Calculated properties

Calculations on CaCu5Si2 (space group Immm) with DFT (r2SCAN) yield an enthalpy of formation of -0.21 eV atom⁻¹.
Calculations on Mn2AlSi (space group P4/mmm) with hybrid DFT (HSE06) (remark: doubtful: the cells may be in different spin or electronic states, so their differences needn't come from the stated change) yield an enthalpy of formation of 0.36 eV atom⁻¹.
With r²SCAN+rVV10, we obtain for BiBrHg3Se4 (space group P63mc) an enthalpy of formation of -0.35 eV atom⁻¹.
Calculations on K8O9Pb2 (space group P1) with DFT (r2SCAN) yield an enthalpy of formation of -1.31 eV atom⁻¹.
Calculations on Cl4InU (space group C2/c) with r²SCAN+U yield an enthalpy of formation of -1.80 eV atom⁻¹.
Calculations on AuLiMgTi (space group F-43m) with rVV10 yield an enthalpy of formation of -0.29 eV atom⁻¹.
With DFT (r2SCAN), we obtain for Al4Cu3Pd (space group P4/mmm) an enthalpy of formation of -0.38 eV atom⁻¹.
With hybrid DFT (HSE06), we obtain for CuLiPt2 (space group Fm-3m) an enthalpy of formation of -0.34 eV atom⁻¹.
Calculations on Nb5V (space group C2/m) with DFT (r2SCAN) yield an enthalpy of formation of 0.02 eV atom⁻¹.
With DFT (r2SCAN), we obtain for As2CaCu2 (space group P4/nmm) an enthalpy of formation of -0.58 eV atom⁻¹.
With DFT (r2SCAN), we obtain for In5Se (space group C2/m) an enthalpy of formation of -0.17 eV atom⁻¹.
With DFT (r2SCAN), we obtain for B2Ca3Rh7 (space group R-3m) an enthalpy of formation of -0.53 eV atom⁻¹.
With DFT (r2SCAN), we obtain for Ir4Y3Zr7 (space group C2/m) an enthalpy of formation of -0.62 eV atom⁻¹.
Calculations on La6Mg2Ag (space group C2/m) with DFT (r2SCAN) yield an enthalpy of formation of -0.05 eV atom⁻¹.
Calculations on AsBi3S3Te3 (space group Pm) with r²SCAN+D3(BJ) yield an enthalpy of formation of -0.26 eV atom⁻¹.
Calculations on GaPd4SnZn2 (space group P4/mmm) with PET-OMAD-S (machine-learned potential) yield an enthalpy of formation of -0.56 eV atom⁻¹.
With DFT (r2SCAN), we obtain for H6SrTa2 (space group Fd-3m) an enthalpy of formation of -0.35 eV atom⁻¹.
With DFT (r2SCAN), we obtain for CuF4Na (space group Cmc21) an enthalpy of formation of -2.15 eV atom⁻¹.
With DFT (r2SCAN), we obtain for In9Mg11Pt4 (space group Cmmm) an enthalpy of formation of -0.42 eV atom⁻¹.
Calculations on MnPt4Ta2V (space group Cmmm) with OFR2 (remark: doubtful: it includes the strain energy of another functional's geometry) yield an enthalpy of formation of -0.61 eV atom⁻¹.
With DFT (PBEsol), we obtain for O4PtSrZn (space group P2/m) an enthalpy of formation of -1.52 eV atom⁻¹.
Calculations on Mn2Si2Y (space group I4/mmm) with DFT (r2SCAN) yield an enthalpy of formation of -0.63 eV atom⁻¹.
With hybrid DFT (HSE06), we obtain for Ga2Al2In3P7 (space group Imm2) an enthalpy of formation of -0.49 eV atom⁻¹.
With DFT (LDA), we obtain for AlCa5Cd4 (space group P4/mmm) (remark: doubtful: it includes the strain energy of another functional's geometry) an enthalpy of formation of -0.33 eV atom⁻¹.
Calculations on Hf3TiS4Se4 (space group Cm) with PET-OMAD-S+D3(BJ) (machine-learned potential) yield an enthalpy of formation of -1.44 eV atom⁻¹.
With DFT (r2SCAN), we obtain for Al5CaPd2 (space group Immm) an enthalpy of formation of -0.65 eV atom⁻¹.
With DFT (PBEsol), we obtain for Ni2Sb2Sm (space group I4/mmm) (remark: not the ground state) an enthalpy of formation of -0.60 eV atom⁻¹.
With DFT (r2SCAN), we obtain for Ba3O9Y4 (space group R32) an enthalpy of formation of -3.46 eV atom⁻¹.
Calculations on cesium hexafluoroaluminate (space group Fm-3m) with DFT (PBEsol) yield an enthalpy of formation of -3.17 eV atom⁻¹.
Calculations on rock salt lithium bromide (space group Fm-3m) with r²SCAN+rVV10 yield an enthalpy of formation of -1.74 eV atom⁻¹. In the lab, it shows a formation enthalpy of -350 kJ/mol, or -1.81 eV/atom (cubic).
With DFT (r2SCAN), we obtain for TiMnIrAl (space group I-4m2) an enthalpy of formation of -0.74 eV atom⁻¹.
With DFT (PBEsol), we obtain for AsGa5P2Sb2 (space group I-4m2) an enthalpy of formation of -0.22 eV atom⁻¹.